Simulation summary

La2O2(O2) in C2/m, monoclinic, (11-1) surface by r2SCAN (remark: with the H2O split) → H2O adsorption energy -0.87 eV